Calculated properties

1. LaLu₂O₄ [#63]: DFT (PBEsol) volume 13.8 A^3/atom
2. Ni₃Mo₈N₁₂ [#162], double counting: fixed, bands: r2scan, kelvin: 600: r2SCAN+DMFT at 600 K with a fixed double counting share of the density of states projected onto magnetic ions at the poorer gap edge in dynamical mean-field theory (0 if there is no gap or a wide band sets it) 0.00 %
3. trilithium tantalate [#13]: r2SCAN shifted to the HSE06 gap long-wavelength limit of the optical refractive index n_∞ 1.91, clamped-ion dielectric permittivity ε(∞) 3.64, optical constant n at 589 nm 1.94, long-wavelength birefringence 0.019, 589 nm birefringence 0.020, V-number 43
4. InAt [#225]: HSE06 hybrid DFT C44 2.94 GPa, ν (Hill average) 0.309, longitudinal wave speed c_L in a polycrystal 1.916 km s⁻¹, S-wave velocity of the polycrystalline material 1.008 km s⁻¹, Θ_D (elastic) 94.23 K
5. Mg₈Au₂Sn [#8]: r2SCAN meta-GGA electric field gradient V_zz at Sn 3.42 ×10²¹ V/m², Sn quadrupolar asymmetry parameter η_Q 0.35
6. Si(111) with a CaSi overlayer, with interfacial Al: r2SCAN meta-GGA interfacial energy σ 0.54 J/m²
7. SrMgIrGa [#160]: MACE-MPA-0 (machine-learned potential) (remark: without LO-TO splitting) maximum zone-center phonon frequency (no LO-TO splitting) 263 cm⁻¹
8. KSmF4 [Pnma], (001) surface, ending in K over F, from the bulk band edges: r2SCAN meta-GGA (remark: 4f levels left out) conduction band minimum below the vacuum level -1.20 eV